Calculated properties

Compound, Space group, System, Functional, Remark, Result
Bi2CaO5, #14, -, DFT (r2SCAN), -, number of 6s electrons per bismuth atom in filled states 1.4; Bi 6s-band center vs. VBM (occupied states) -8.76 eV; number of 6p electrons per bismuth atom in filled states 1.2; Bi 6p-band center vs. VBM (occupied states) -3.85 eV; number of 2p electrons per oxygen atom in filled states 5.0; O 2p-band center vs. VBM (occupied states) -2.41 eV
Ca4Ni3CoSi8O24, P2, -, r2SCAN+U, -, number of 2p electrons per oxygen atom in filled states 5.2; O 2p-band center vs. VBM (occupied states) -3.72 eV
Zr2Ni6Zn, P-3m1, -, DFT (r2SCAN), -, interband imaginary permittivity ε″ at 0.5 eV 72; interband imaginary permittivity ε″ at 0.75 eV 53; interband imaginary permittivity ε″ at 1 eV 44; interband imaginary permittivity ε″ at 1.25 eV 36; interband imaginary permittivity ε″ at 1.5 eV 37; interband imaginary permittivity ε″ at 2 eV 25
ordered Mg0.5Cd0.5Te, #31, "(100) surface plane, MgCdTe2 termination above MgCdTe2, from the bulk band edges", r2SCAN+rVV10, -, E_vac − E_VBM 5.74 eV
CdZn2O3, Cc, at 300 K, DFT (r2SCAN), -, a-axis lattice thermal conductivity 11 W/(m·K); b-axis lattice thermal conductivity 9.2 W/(m·K); lattice thermal conductivity κ_l in the c direction 11 W/(m·K)
AgBRh2, #160, -, DFT (r2SCAN), -, ω_p 6.08 eV; root mean square (RMS) electron velocity on the Fermi surface 6.22 ×10⁵ m/s; ρλ 8.96 ×10⁻¹⁶ Ω m²; smallest principal plasma frequency 5.85 eV; maximum Drude plasma frequency 6.19 eV; resistivity–mean free path product along the best axis 7.82 ×10⁻¹⁶ Ω m²
Cs2VCl4, I4/mmm, -, hybrid DFT (HSE06), -, max abs(m) in V atomic spheres 2.52 Bohr magnetons
PS4V, #2, -, r2SCAN+rVV10, -, avg. Bader vol. (V) 10.2 Å3; avg. Bader vol. (P) 10.0 Å3; avg. Bader vol. (S) 25.3 Å3
Al2C6MgSi4, #164, -, DD-r2SCANH, -, computed energy band gap 3.21 eV
D019 MoRh3, -, -, DFT (r2SCAN), -, ρ(300 K) 20.0 μΩ cm
FeMgRh2, #123, -, DFT (r2SCAN), -, unscreened free-electron (Drude) plasma energy 5.05 eV; lowest principal unscreened plasma frequency 4.11 eV; total solar absorptance of an opaque surface 42 %; daylight transmittance of a 10 nm film 16 %; width of the energy range where the principal components of Re ε differ in sign 0.00 eV; mean imaginary dielectric constant ε₂ due to interband transitions at wavelengths of 800 to 2500 nm 19
Cu4MgSe3Te2, #1, -, AM05, doubtful: it includes the strain energy of another functional's geometry, formation energy per atom -0.20 eV/atom
TaO2Cl, Cmcm, -, r2SCAN+rVV10, -, magnitude of the Cl quadrupole coupling constant 23.8 MHz; highest Cl NQR frequency 12.6 MHz
C14H16N2, P21/c, -, r2SCAN+rVV10, -, volume per atom 8.4 Å³/atom
ordered MoS0.5Se1.5, #8, -, r2SCAN+rVV10, -, density 6.115 g/cm³; average distance from each atom to its closest neighbor 2.483 Å; lattice parameter along the a axis 11.77 Å; cell parameter along the b axis 6.520 Å; unit cell dimension c 8.693 Å; interaxial angle β in the conventional cell 131.4 degrees
Ca3GaN3, #64, -, DFT (r2SCAN), -, main component V_zz of the EFG tensor at Ga 4.81 ×10²¹ V/m²; EFG asymmetry parameter η at the Ga site 0.86; magnitude of the Ga quadrupole coupling constant 19.9 MHz; highest Ga NQR frequency 11.1 MHz
Pnnm In4Se3(100) on Pm-3m SrTiO3(100), -, -, r2SCAN+rVV10, -, W_sep 0.90 J/m^2; minimum interfacial distance 2.11 Å; interface dipole 2.04 eV
AsCdPSn, #9, -, r2SCAN+rVV10 and r2SCAN, -, Tr(ε_∞)/3 12.30
AlO6OsSr2, #225, -, DFT (r2SCAN), -, average electron effective mass 0.95 m₀
BaZrP2O8, P-3m1, -, DD-PBE0, -, computed smallest valence-to-conduction band gap at the same k-point 7.475 eV
orthorhombic MgTe2O5(010) covered by orthorhombic Ag3Sn(001), -, -, r2SCAN+rVV10, this method failed a lab check: work of separation, W_sep 0.51 J/m^2
Ba4O9Pt3, #1, (01-2) surface plane, DFT (r2SCAN), -, surface formation energy 0.78 J/m^2
NpPt3, #194, -, DFT (r2SCAN), -, ω_p 1.51 eV; root mean square (RMS) electron velocity on the Fermi surface 2.18 ×10⁵ m/s; ρλ 59.9 ×10⁻¹⁶ Ω m²; smallest principal plasma frequency 1.35 eV; maximum Drude plasma frequency 1.80 eV; resistivity–mean free path product along the best axis 46.5 ×10⁻¹⁶ Ω m²
Ge3LaNi, #107, "(110) surface plane, no spin", DFT (r2SCAN), -, E_vac − E_F 3.94 eV